DFT results

With PBEsol, we obtain for rhombohedral ScAl$_2$BiO$_6$ [R3, No. 146] a unit cell volume (hexagonal axes, 30 atoms) of 311.4 Å³.
Calculations on rhombohedral Na$_4$Lu$_4$SeS$_7$ [R3m, No. 160] with PET-OMAD-S (machine-learned potential) yield a unit cell volume (hexagonal axes) of 1035 Å³ and a number of atoms in the cell of 48.
Calculations on orthorhombic NbNiTe$_2$ [Pmna, No. 53] with r²SCAN yield a unit cell volume (Z = 4) of 381.1 Å³ and a volume per atom of 23.82 Å³.
Calculations on AuCu3-type YIn$_3$ [Pm$\bar{3}$m, No. 221] with PBE yield a unit cell volume of 100.8 Å³ and a number of atoms in the cell of 4.